Calculated properties

formula; symmetry; case; method; remark; energy of formation [eV]
Zr₂SnS₆; P3̄m1; Snᵢ⁰, pure-element reservoirs, 36-atom supercell; rVV10; -; 1.0
Ga₃Al₂P₃Sb₂; Cm; V_P⁰ (site 1 of 2), pure-element reservoirs, 30-atom supercell; HSE; doubtful: it includes the strain energy of another functional's geometry; 3.9